r2SCAN+rVV10 run on InSbSe in Pm finished: mean on site force constant (In) = 126 N/m, mean on site force constant (Sb) = 111 N/m, mean on site force constant (Se) = 110 N/m
r²SCAN run on CuMo6Te8 in P-1, no spin finished: computed band gap = 0.0 eV
HSE06 + SOC run on Sr2Ta2O7 in Fd-3m, holes finished: Seebeck coefficient at 300 K (doping 1e+18 per cm³) = 665 μV/K, Seebeck coefficient at 300 K (doping 1e+19 per cm³) = 467 μV/K, Seebeck coefficient at 300 K (doping 1e+20 per cm³) = 274 μV/K, Seebeck coefficient at 300 K (doping 1e+21 per cm³) = 109 μV/K
r²SCAN run on Nb2CrRu in Fm-3m finished: permittivity at 633 nm (ε1) = -9.8, permittivity at 633 nm (ε2) = 46
GGA-PBEsol run on NaCaAt3 in P63/mmc, at p = 2 GPa finished: lowest optical phonon at the zone centre (negative if imaginary) = -67.65 cm⁻¹, mean electronic relative permittivity = 4.794, long-wavelength refractive index (mean over directions) = 2.189, birefringence (extraordinary less ordinary index) = -0.088
r²SCAN run on VFe2Zn in P4/mmm finished: density = 7.59 g/cm³
MACE-MPA-0 (machine-learned potential) run on CsPN2 in Fd-3m finished: bulk modulus = 140 GPa
HSE run on samarium tantalum oxynitride in Pmn21 (remark: 4f levels left out) finished: computed band gap = 2.4 eV